HSE06 + SOC gives electrons in ZrSnO4 (space group I41/a) a S (900 K, doping 1e+18 cm⁻³) of -557 uV/K, a S (900 K, doping 1e+19 cm⁻³) of -361 uV/K, a S (900 K, doping 1e+20 cm⁻³) of -180 uV/K and a S (900 K, doping 1e+21 cm⁻³) of -94 uV/K.

DFT (r2SCAN) predicts that YPd4 (space group I4/m) has a computed E_g of 0.00 eV.